Simulation summary

r2SCAN run on Li4ZnCl6 in Cc finished: conduction-band effective mass = 0.50 m₀